Computed values

rock-salt strontium selenide by PET-OMat-S (machine-learned potential) => unit cell volume (Z = 4) 250.6 Å³, volume per atom 31.32 Å³